crystal & space group & theory & result \\
\hline
Co2HfSi2 & I4/mmm & MACE-MPA-0 (machine-learned potential) & conventional cell volume (10 atoms) 134.9 Å³; volume per atom 13.49 Å³ \\
Fe1 Ir2 Mn1 & I4/mmm & DFT (r2SCAN) & conventional cell volume (8 atoms) 108.6 Å³; volume per atom 13.57 Å³ \\
Ta3SBr7 & Cm & SevenNet-l3i5+D3(BJ) (machine-learned potential) & conventional cell volume 544.0 Å³; number of atoms in the cell 22 \\
Pt1 Si5 Sn18 Zr30 & R$\bar{3}$m & DFT (r2SCAN) & conventional cell volume (hexagonal axes, Z = 3) 3457 Å³; volume per atom 21.34 Å³ \\
Ba3(BO3)As & P63/mmc & DFT (r2SCAN) & conventional cell volume 369.0 Å³; number of formula units Z 2; volume per atom 23.06 Å³ \\
In3P2As & P3m1 & DFT-PBEsol & conventional cell volume 157.7 Å³; number of atoms in the cell 6 \\
cupric oxide (CuO) & P4$_2$/mmc & SevenNet-l3i5 (machine-learned potential) & conventional cell volume (Z = 2) 44.53 Å³ \\
lanthanum polonide (LaPo) & Fm$\bar{3}$m & HISS & conventional cell volume (8 atoms) 289.4 Å³; volume per atom 36.18 Å³ \\
Se1 Ta2 & P4/nmm & vdW-DF & conventional cell volume 124.8 Å³; number of atoms in the cell 6 \\
Li6YLuBi4 & C2/m & r²SCAN+D3(BJ) & conventional cell volume (24 atoms) 521.9 Å³; volume per atom 21.75 Å³ \\
Ga2 O5 Ru1 & R$\bar{3}$m & DFT (r2SCAN) & conventional cell volume (hexagonal axes, 24 atoms) 273.4 Å³ \\
Fe1 Hf1 Ru1 Si1 & Imm2 & HISS & conventional cell volume 108.0 Å³; number of atoms in the cell 8 \\
silicon carbide (SiC) & P3m1 & PW91 & conventional cell volume (10 atoms) 105.0 Å³ \\
Li2 Nb1 O6 Ta1 & P4/m & PET-OMat-S (machine-learned potential) & conventional cell volume 117.0 Å³; number of formula units Z 1; volume per atom 11.70 Å³ \\
In3GaP2Sb2 & Cm & DFT-PBEsol & conventional cell volume (16 atoms) 451.5 Å³; volume per atom 28.22 Å³ \\
C$_5$H$_3$Cl$_2$N & Fmm2 & r²SCAN+rVV10 & conventional cell volume 585.4 Å³; number of atoms in the cell 44 \\
Pt2Mo-type VNi$_2$ & - & PET-OMat-S (machine-learned potential) & conventional cell volume (Z = 2) 68.49 Å³; volume per atom 11.42 Å³ \\
Al1 Ga1 O3 & Cm & DFT-PBE & conventional cell volume (Z = 4) 206.4 Å³ \\
Ag1 O8 P3 & C2/m & MACE-MPA-0 (machine-learned potential) & conventional cell volume (24 atoms) 319.0 Å³ \\
CsRb2Ir3S6 & Cm & DFT (r2SCAN) & conventional cell volume 520.7 Å³; number of formula units Z 2; volume per atom 21.70 Å³ \\
Ga1 In1 Se2 & Cm & hybrid DFT (HSE06) & conventional cell volume 452.1 Å³; number of atoms in the cell 16; volume per atom 28.26 Å³ \\
CdZnSSe & P3m1 & DFT-PBE & conventional cell volume (4 atoms) 99.12 Å³; volume per atom 24.78 Å³ \\
Ca1 Pd2 Si2 & I4/mmm & DFT (LDA) & conventional cell volume 166.4 Å³; number of atoms in the cell 10; volume per atom 16.64 Å³ \\
iridium disulfide (IrS$_2$) & Pnma & B3LYP & conventional cell volume 419.0 Å³; number of atoms in the cell 24; volume per atom 17.46 Å³ \\